| Compound | Space group | System | Method | Remark | Result | lab value |
|---|---|---|---|---|---|---|
| MnP-type SV | - | sheared by +0.75% between the [001] and [100] axes | PET-OMAD-S (machine-learned potential) | without LO-TO splitting | highest-frequency Γ mode without LO–TO splitting 402 cm^-1 | - |
| C₂Sr | No. 131 | - | DFT-r2SCAN | - | formation energy -0.02 eV/atom | C2Sr (tetragonal, I4/mmm): formation enthalpy = -84.5 kJ/mol (298 K) |
| Sc4In3N7 | I4/mmm | at 3 GPa | DFT-HSE06 | - | calculated E_g 1.51 eV | - |
| AuBa₆P₃ | No. 11 | - | r2SCAN shifted to the HSE06 gap + SOC | - | long-wavelength limit of the optical refractive index n_∞ 4.71; ε_inf 22.2; RI at 589 nm 3.04; optical anisotropy Δn in the long-wavelength limit 1.845; Δn(589 nm) 0.591; E_onset (direct absorption, α = 1/μm) 0.34 eV | - |
| a-SiO₂/a-HfO₂ (oxide layer: 50% Al + 50% La) | - | - | DFT-r2SCAN | a learned potential made the glass | threshold voltage shift -0.405 V; extra thickness 2.48 Å; energy per cation relative to the crystalline oxide -0.115 eV | - |
| Y8GaTe4Se3 | R-3m | - | r2SCAN+rVV10 | - | L* value 60; colour parameter a* 5; b* 6; C* (CIELAB color) 8 | - |
| Mg₂Se₃Sn₂Te | No. 8 | biaxial ε_∥ = -2%, (100) plane | DFT-r2SCAN | doubtful | ⟨ε_∞⟩ 14.86; direction-averaged n(0) 3.854 | - |
| CS₂Y₆ | No. 12 | - | r2SCAN+rVV10 | - | formation energy -1.15 eV/atom | - |